First-principles data

CaZnMn4Se8 in #216 by PW91 (remark: not the ground state) => magnetic moment 1.13 μB per atom
BaIrSb in #109 by r²SCAN => magnetic moment 0.00 μB per atom
Zr2InC MAX phase by GGA-PBE => magnetic moment 0.00 μB per atom
Cs3VF6 in #87 by r²SCAN+rVV10 => magnetic moment 0.20 μB per atom
Zr3S2Cl6 in #164 by GGA-PBEsol => magnetic moment 0.00 μB per atom
Zr3TaB6 in #38 by GGA-PBE => magnetic moment 0.00 μB per atom
h-GaTe by HSE06+D3 => magnetic moment 0.00 μB per atom
Cs2Se in #225 by r²SCAN => magnetic moment 0.00 μB per atom